DFT results

formula  space group  theory  remark  result
ZnBaPF  P4/nmm, No. 129  r²SCAN+rVV10  -  shear modulus G 36 GPa; Young's modulus 91 GPa
BaPd  Cmcm  r²SCAN + SOC  The undoped crystal's own electrons and holes change the coefficient by 10 μV/K or more up to 10²⁰ per cm³ at 300 K, up to 10²¹ at 600 K and up to 10²¹ at 900 K, and the second set's often at heavier doping and lower temperature too. Those values hang on the overlap, and on giving electrons and holes the same relaxation time  Seebeck coefficient S of the undoped material at 300 K 28 μV K⁻¹; Seebeck coefficient S of the undoped material at 600 K 21 μV K⁻¹; Seebeck coefficient S of the undoped material at 900 K 6 μV K⁻¹
VBa3O5  I4/mcm, No. 140  r²SCAN+U  -  electron effective mass 6.20 mₑ
stannite Ag2ZnSnS4 (001) with a tetragonal AlGaAs2 (001) [zincblende (100)] overlayer  -  r²SCAN+rVV10 with HSE06 band edges  -  valence band offset ΔEv (positive if lower in the substrate) 1.08 eV; conduction band offset ΔEc (positive if lower in the substrate) 1.51 eV
Mo2LiO4  Imm2, No. 44  HSE06  -  largest local moment 0.69 μ_B; magnetization 0.16 T; min(E_non-FM) − EFM 2 meV per magnetic atom
Mn5AgGe4  P31m  r2SCAN  -  mass per unit volume 7.39 g cm⁻³; E_compound − E_competing phases 60 meV per atom; cohesive energy of the solid 3.55 eV atom⁻¹; N(EF) 0.42 per eV per atom
NiFeCaP2  I-4m2, No. 119  r2SCAN  -  EFG Vzz (Ca) -0.73 ×10²¹ V/m²; calcium electric field gradient (EFG) asymmetry parameter 0.04; size of the Ca NMR quadrupolar coupling CQ 0.721 MHz; highest pure quadrupole resonance frequency of calcium 0.154 MHz; EFG Vzz (Fe) 2.87 ×10²¹ V/m²; iron electric field gradient (EFG) asymmetry parameter 0.17
Ti2Ta2CN  Imm2, No. 44  r2SCAN  -  mass per unit volume 9.997 g cm⁻³; mean NN distance 2.074 Å; a-axis lattice constant 4.253 Å; b lattice parameter 4.290 Å; unit-cell parameter c 8.804 Å; average distance from the Ti site to its 3 nearest neighbors 2.112 Å